## cubic Rh2Se [Fm-3m]
r2SCAN results
volume of the unit cell: 190.8 Å³
number of atoms in the cell: 12

## tetragonal Ga2GeTe [I-42d]
r2SCAN results
unit-cell volume (Z = 4): 424.3 Å³

## trigonal UH2I2 [P-3m1]
r²SCAN+rVV10 results
conventional cell volume: 105.3 Å³
number of formula units Z: 1

## hexagonal YLiSi [P-6m2]
r2SCAN results
unit cell volume (Z = 3): 177.8 Å³

## wolframite indium orthoniobate
WC results
cell volume: 146.4 Å³
number of atoms in the cell: 12

## cubic ZnCu2Sc [Fm-3m]
r2SCAN results
unit cell volume: 231.7 Å³
number of atoms in the cell: 16

## tetragonal AuThAs [P4/nmm]
r²SCAN+rVV10 results
volume of the conventional unit cell (Z = 2): 145.1 Å³

## orthorhombic C20H30Br2Th [Fmm2]
r²SCAN+rVV10 results
volume of the conventional unit cell (212 atoms): 2090 Å³
volume per atom: 9.860 Å³

## NaZn13-type Cu13Ba
r2SCAN results
conventional cell volume: 1562 Å³
number of atoms in the cell: 112

## H8Si9C4O15F6 [P1]
r2SCAN results
cell volume V: 559.4 Å³
number of formula units Z: 1

## tetragonal TaBa2O4 [I4/mmm]
r2SCAN results
volume of the unit cell: 224.1 Å³
number of formula units Z: 2

## titanium aluminium carbide 312 MAX phase
PBEsol results
cell volume: 149.4 Å³
number of atoms in the cell: 12

## tetragonal Ta3Si5 [P4/mmm]
r2SCAN results
volume of the conventional unit cell: 119.4 Å³
number of atoms in the cell: 8

## olivine-type MnCaGeO4
PBE+U results
unit cell volume: 389.5 Å³
number of atoms in the cell: 28

## orthorhombic Re2Nb2TaSc [Imm2]
PET-OMAD-S (machine-learned potential) results
cell volume V (Z = 2): 211.0 Å³

## trigonal ordered Sn0.25Ge0.75 [P3m1]
PBE results
volume of the conventional unit cell (8 atoms): 217.0 Å³

## CsCl-type RuSi [Pm-3m]
PBE results
cell volume: 25.32 Å³
number of atoms in the cell: 2

## trigonal Zn5Cd2MgO8 [P3m1]
PBEsol results
unit cell volume: 204.3 Å³
number of formula units Z: 1
volume per atom: 12.77 Å³

## tetragonal SnBeNa2S4 [I-42m]
r²SCAN+rVV10 results
volume of the unit cell: 314.4 Å³
number of formula units Z: 2
volume per atom: 19.65 Å³

## trigonal AlIn3As4 [P3m1]
MACE-MPA-0 (machine-learned potential) results
unit cell volume: 224.3 Å³
number of formula units Z: 1

## cubic OsSrCs2O6 [Fm-3m]
PBE results
unit cell volume (40 atoms): 694.8 Å³

## NpMn2 [Fd-3m]
r2SCAN results
volume of the unit cell: 413.8 Å³
number of formula units Z: 8

## orthorhombic silicon(IV) bromide [Pbcn]
r2SCAN results
cell volume V: 740.4 Å³
number of formula units Z: 4
volume per atom: 37.02 Å³

## CaMgPd [Pnma]
r2SCAN results
unit cell volume: 268.2 Å³
number of formula units Z: 4